Task: estimate the r²SCAN result for the (10-14) surface plane of rhombohedral uranium zirconium carbide (UZrC₂) (R-3m).
Answer: γ_surf 1.48 J m⁻²

Q: What does r²SCAN give for triclinic Pd₄Cu₂Zn intermetallic (P1)?
A: The ρλ figure of merit along the worst transport axis is 18.3 ×10⁻¹⁶ Ω m².

Q: What does MEAM (force field) give for orthorhombic MoPt intermetallic (Pmma) (shear strain of +2.4% between the [010] and [001] directions)?
A: The lowest Γ-point phonon frequency excluding acoustic modes (imaginary reported as negative) is 78.40 cm^-1.

Task: estimate the r²SCAN+rVV10 result for orthorhombic GeTe (Pnma) (at a temperature of 600 K).
Answer: lattice thermal conductivity (k_L) 1.4 W/m-K, lattice thermal conductivity without isotope scattering 1.4 W/m-K, κ_lat (grain size 100 nm) 1.2 W/m-K, lattice thermal diffusivity 0.96 mm²/s, isochoric heat capacity Cv 1.45 MJ/(m³ K) and anharmonic linewidth/frequency (heat-capacity-weighted, %) 3.0

Q: What does r²SCAN+U give for cubic nickel oxide (Ni₇O₈) (Fm-3m)?
A: The computed direct gap E_g^dir is 1.91 eV.

Q: What does r²SCAN give for trigonal titanium tin nitride (Ti₆Sn₂N) (P-3m1) (nonmagnetic calculation)?
A: The ΔH_f is -0.76 eV per atom.

Task: estimate the r²SCAN result for tetragonal terbium gold silicide (TbAu₂Si₂) (I4/mmm).
Answer: plasma frequency ω_p 5.03 eV, v_F,rms 8.50 ×10⁵ m/s, λ × ρ_0 17.3 ×10⁻¹⁶ Ω m², smallest intraband plasma frequency 4.88 eV, maximum plasma frequency 5.10 eV and ρλ along the most favorable axis 15.9 ×10⁻¹⁶ Ω m²

Task: estimate the r²SCAN+rVV10 result for rhombohedral potassium lead indium bromide (KPb₂InBr₆) (R3).
Answer: in-plane (ab) hole effective mass 3.1 m_0 and hole effective mass along the c axis 2.1 m_0